{"compound": "Tl2URu3O12", "space_group": "P1", "method": "DFT (r2SCAN)", "electrons per atom (filled shells, Tl 6s)": 1.7, "band centre from the Fermi level (filled shells, Tl 6s) [eV]": -3.67, "electrons per atom (filled shells, Tl 6p)": 0.5, "band centre from the Fermi level (filled shells, Tl 6p) [eV]": -3.18, "electrons per atom (filled shells, U 6d)": 1.7, "band centre from the Fermi level (filled shells, U 6d) [eV]": -4.08}
{"compound": "In₂GaBr₃", "space_group": "Immm", "method": "r2SCAN+rVV10", "electrons per atom (filled shells, Br 4p)": 5.3, "band centre from the valence band top (filled shells, Br 4p) [eV]": -3.32}
{"compound": "CaCo₂AsN", "space_group": "Cmcm", "method": "DFT (r2SCAN)", "electrons per atom (filled shells, N 2p)": 4.4, "band centre from the Fermi level (filled shells, N 2p) [eV]": -4.68}
{"compound": "UHBrCl", "space_group": "R3m", "method": "r2SCAN+rVV10", "electrons per atom (filled shells, Br 4p)": 5.2, "band centre from the valence band top (filled shells, Br 4p) [eV]": -4.47, "electrons per atom (filled shells, Cl 3p)": 5.3, "band centre from the valence band top (filled shells, Cl 3p) [eV]": -5.40}
{"compound": "Y₄SnAsTe₂", "space_group": "P2/m", "method": "r2SCAN+rVV10", "electrons per atom (filled shells, Y 4d)": 2.0, "electrons per atom (filled shells, Sn 5s)": 1.3, "band centre from the Fermi level (filled shells, Sn 5s) [eV]": -7.59, "electrons per atom (filled shells, Sn 5p)": 3.2, "band centre from the Fermi level (filled shells, Sn 5p) [eV]": -1.87, "electrons per atom (filled shells, As 4s)": 1.5}
{"compound": "C₁₆H₁₆CuN₂O₁₀", "space_group": "P-1", "method": "r2SCAN+rVV10", "electrons per atom (filled shells, N 2p)": 1.8, "band centre from the valence band top (filled shells, N 2p) [eV]": -8.61, "electrons per atom (filled shells, H 1s)": 0.6, "band centre from the valence band top (filled shells, H 1s) [eV]": -5.74, "electrons per atom (filled shells, Cu 3d)": 9.2, "band centre from the valence band top (filled shells, Cu 3d) [eV]": -2.16}
{"compound": "Zr2Pd2AlSb", "space_group": "I-42d", "method": "DFT (r2SCAN)", "electrons per atom (filled shells, Zr 4d)": 3.0, "band centre from the valence band top (filled shells, Zr 4d) [eV]": -1.99, "electrons per atom (filled shells, Pd 4d)": 9.1, "band centre from the valence band top (filled shells, Pd 4d) [eV]": -3.89, "electrons per atom (filled shells, Al 3p)": 2.5, "band centre from the valence band top (filled shells, Al 3p) [eV]": -1.70}
{"compound": "Ba₅Re₃O₁₅(NO₃)", "space_group": "P6₃cm", "method": "DFT (r2SCAN)", "electrons per atom (filled shells, Ba 5p)": 5.9, "band centre from the valence band top (filled shells, Ba 5p) [eV]": -10.44, "electrons per atom (filled shells, Re 5d)": 3.8, "band centre from the valence band top (filled shells, Re 5d) [eV]": -4.86, "electrons per atom (filled shells, N 2p)": 1.8, "band centre from the valence band top (filled shells, N 2p) [eV]": -8.87}
{"compound": "NaSrBr2Cl", "space_group": "Cmcm", "method": "r2SCAN+rVV10", "electrons per atom (filled shells, Br 4p)": 5.8, "band centre from the valence band top (filled shells, Br 4p) [eV]": -1.23, "electrons per atom (filled shells, Cl 3p)": 5.8, "band centre from the valence band top (filled shells, Cl 3p) [eV]": -1.78}
{"compound": "Ga₂AmCl₈", "space_group": "P2/c", "method": "r2SCAN+rVV10", "electrons per atom (filled shells, Cl 3p)": 5.3, "band centre from the valence band top (filled shells, Cl 3p) [eV]": -5.17}
{"compound": "LiCaOCl", "space_group": "P63mc", "method": "DFT (r2SCAN)", "electrons per atom (filled shells, O 2p)": 5.5, "band centre from the valence band top (filled shells, O 2p) [eV]": -0.36, "electrons per atom (filled shells, Cl 3p)": 5.8, "band centre from the valence band top (filled shells, Cl 3p) [eV]": -2.94}
{"compound": "YAu₂Zn₄", "space_group": "Cmmm", "method": "DFT (r2SCAN)", "electrons per atom (filled shells, Y 4d)": 2.2, "band centre from the Fermi level (filled shells, Y 4d) [eV]": -2.74, "electrons per atom (filled shells, Au 5d)": 9.7, "band centre from the Fermi level (filled shells, Au 5d) [eV]": -5.18, "electrons per atom (filled shells, Zn 3d)": 10, "band centre from the Fermi level (filled shells, Zn 3d) [eV]": -7.68}
{"compound": "Mn₂FeAuN", "space_group": "P4/mmm", "method": "DFT (r2SCAN)", "electrons per atom (filled shells, Mn 3d)": 5.5, "band centre from the Fermi level (filled shells, Mn 3d) [eV]": -2.91, "electrons per atom (filled shells, Fe 3d)": 6.6, "band centre from the Fermi level (filled shells, Fe 3d) [eV]": -2.53, "electrons per atom (filled shells, Au 5d)": 9.7, "band centre from the Fermi level (filled shells, Au 5d) [eV]": -5.08}
{"compound": "Pd6AuGa2", "space_group": "Fmmm", "method": "DFT (r2SCAN)", "electrons per atom (filled shells, Ga 4p)": 2.0, "band centre from the Fermi level (filled shells, Ga 4p) [eV]": -4.20}
{"compound": "CsNbSBr4", "space_group": "C2", "method": "r2SCAN+rVV10", "electrons per atom (filled shells, Cs 5p)": 6.0, "band centre from the valence band top (filled shells, Cs 5p) [eV]": -6.68, "electrons per atom (filled shells, Nb 4d)": 3.7, "electrons per atom (filled shells, S 3p)": 4.3, "band centre from the valence band top (filled shells, S 3p) [eV]": -1.61, "electrons per atom (filled shells, Br 4p)": 5.4}
{"compound": "Mg₃RuRh₂Ga₃", "space_group": "P-62m", "method": "DFT (r2SCAN)", "electrons per atom (filled shells, Ru 4d)": 7.7, "band centre from the Fermi level (filled shells, Ru 4d) [eV]": -2.02, "electrons per atom (filled shells, Rh 4d)": 8.7, "band centre from the Fermi level (filled shells, Rh 4d) [eV]": -2.29, "electrons per atom (filled shells, Ga 4s)": 1.3, "band centre from the Fermi level (filled shells, Ga 4s) [eV]": -6.75}
{"compound": "V₆MnGa", "space_group": "Pm-3", "method": "DFT (r2SCAN)", "electrons per atom (filled shells, Ga 4p)": 2.7, "band centre from the Fermi level (filled shells, Ga 4p) [eV]": -3.07}
{"compound": "LaRhPdSb₂", "space_group": "P4/nmm", "method": "DFT (r2SCAN)", "electrons per atom (filled shells, La 5d)": 2.1, "band centre from the Fermi level (filled shells, La 5d) [eV]": -2.39, "electrons per atom (filled shells, La 4f)": 0.2, "band centre from the Fermi level (filled shells, La 4f) [eV]": -1.65, "electrons per atom (filled shells, Rh 4d)": 8.5, "band centre from the Fermi level (filled shells, Rh 4d) [eV]": -2.87}
{"compound": "V₅MoCr₆", "space_group": "Cmmm", "method": "DFT (r2SCAN)", "electrons per atom (filled shells, V 3d)": 3.9, "band centre from the Fermi level (filled shells, V 3d) [eV]": -1.56, "electrons per atom (filled shells, Mo 4d)": 5.3, "band centre from the Fermi level (filled shells, Mo 4d) [eV]": -2.53, "electrons per atom (filled shells, Cr 3d)": 5.2, "band centre from the Fermi level (filled shells, Cr 3d) [eV]": -1.65}
{"compound": "Sr₂Ga₃Al₄Sn", "space_group": "P-4m2", "method": "DFT (r2SCAN)", "electrons per atom (filled shells, Sn 5s)": 1.3, "band centre from the Fermi level (filled shells, Sn 5s) [eV]": -7.91, "electrons per atom (filled shells, Sn 5p)": 2.8, "band centre from the Fermi level (filled shells, Sn 5p) [eV]": -3.74}
{"compound": "HfGaAl", "space_group": "Cmmm", "method": "DFT (r2SCAN)", "electrons per atom (filled shells, Al 3p)": 2.0, "band centre from the Fermi level (filled shells, Al 3p) [eV]": -3.92}
{"compound": "Ga₂Ti₂O₇", "space_group": "P2₁/c", "method": "DFT (r2SCAN)", "electrons per atom (filled shells, Ga 4s)": 0.5, "band centre from the valence band top (filled shells, Ga 4s) [eV]": -5.61, "electrons per atom (filled shells, Ga 4p)": 0.7, "band centre from the valence band top (filled shells, Ga 4p) [eV]": -3.53, "electrons per atom (filled shells, Ti 3d)": 2.0, "band centre from the valence band top (filled shells, Ti 3d) [eV]": -2.78}
{"compound": "HfZr3O8", "space_group": "P1", "method": "DFT (r2SCAN)", "electrons per atom (filled shells, Hf 5d)": 1.6, "band centre from the valence band top (filled shells, Hf 5d) [eV]": -3.38, "electrons per atom (filled shells, Zr 4d)": 1.7, "band centre from the valence band top (filled shells, Zr 4d) [eV]": -3.33, "electrons per atom (filled shells, O 2p)": 4.9, "band centre from the valence band top (filled shells, O 2p) [eV]": -2.33}
{"compound": "K3MnCl6", "space_group": "P21/c", "method": "r2SCAN+U+rVV10", "electrons per atom (filled shells, K 3p)": 6.0, "band centre from the valence band top (filled shells, K 3p) [eV]": -11.79, "electrons per atom (filled shells, Mn 3d)": 5.0, "band centre from the valence band top (filled shells, Mn 3d) [eV]": -3.78, "electrons per atom (filled shells, Cl 3p)": 5.6, "band centre from the valence band top (filled shells, Cl 3p) [eV]": -1.78}
{"compound": "Dy₂Fe₁₇C₃", "space_group": "R-3m", "method": "DFT (r2SCAN)", "electrons per atom (filled shells, Dy 5d)": 2.3, "band centre from the Fermi level (filled shells, Dy 5d) [eV]": -2.83, "electrons per atom (filled shells, Fe 3d)": 6.7, "band centre from the Fermi level (filled shells, Fe 3d) [eV]": -2.63, "electrons per atom (filled shells, C 2p)": 3.5, "band centre from the Fermi level (filled shells, C 2p) [eV]": -4.52}
{"compound": "KCdZnCl₅", "space_group": "C2/c", "method": "r2SCAN+rVV10", "electrons per atom (filled shells, K 3p)": 6.0, "band centre from the valence band top (filled shells, K 3p) [eV]": -11.11, "electrons per atom (filled shells, Cd 4d)": 10, "band centre from the valence band top (filled shells, Cd 4d) [eV]": -6.43, "electrons per atom (filled shells, Zn 3d)": 10, "band centre from the valence band top (filled shells, Zn 3d) [eV]": -4.82}
{"compound": "Hf₂ZrRh₄Si₄", "space_group": "Immm", "method": "DFT (r2SCAN)", "electrons per atom (filled shells, Si 3p)": 2.9, "band centre from the Fermi level (filled shells, Si 3p) [eV]": -3.92}
{"compound": "Y₃Rh₂", "space_group": "I4/mcm", "method": "DFT (r2SCAN)", "electrons per atom (filled shells, Y 4d)": 1.9, "band centre from the Fermi level (filled shells, Y 4d) [eV]": -2.19, "electrons per atom (filled shells, Rh 4d)": 8.5, "band centre from the Fermi level (filled shells, Rh 4d) [eV]": -2.50}
{"compound": "Ge₂S₃I₂", "space_group": "P-3", "method": "r2SCAN+rVV10", "electrons per atom (filled shells, Ge 4s)": 1.2, "band centre from the valence band top (filled shells, Ge 4s) [eV]": -9.64, "electrons per atom (filled shells, Ge 4p)": 2.2, "electrons per atom (filled shells, S 3p)": 4.5, "band centre from the valence band top (filled shells, S 3p) [eV]": -2.06, "electrons per atom (filled shells, I 5p)": 5.1}
{"compound": "Tutton salt Tl₂Cu(SO₄)₂·6H₂O", "method": "r2SCAN+U", "electrons per atom (filled shells, H 1s)": 0.4, "band centre from the valence band top (filled shells, H 1s) [eV]": -7.22, "electrons per atom (filled shells, S 3p)": 1.2, "band centre from the valence band top (filled shells, S 3p) [eV]": -5.99, "electrons per atom (filled shells, O 2p)": 4.9, "band centre from the valence band top (filled shells, O 2p) [eV]": -3.38}
{"compound": "BiGaCrO5", "space_group": "C2/c", "method": "r2SCAN+U", "electrons per atom (filled shells, Bi 6s)": 1.8, "band centre from the Fermi level (filled shells, Bi 6s) [eV]": -8.98, "electrons per atom (filled shells, Bi 6p)": 1.2, "band centre from the Fermi level (filled shells, Bi 6p) [eV]": -4.36, "electrons per atom (filled shells, Ga 4s)": 0.5, "band centre from the Fermi level (filled shells, Ga 4s) [eV]": -6.47}
{"compound": "Zr₅Sn₃Se", "space_group": "P6₃/mcm", "method": "DFT (r2SCAN)", "electrons per atom (filled shells, Zr 4d)": 3.1, "band centre from the Fermi level (filled shells, Zr 4d) [eV]": -2.12, "electrons per atom (filled shells, Sn 5s)": 1.3, "band centre from the Fermi level (filled shells, Sn 5s) [eV]": -8.01, "electrons per atom (filled shells, Sn 5p)": 3.0, "band centre from the Fermi level (filled shells, Sn 5p) [eV]": -2.77}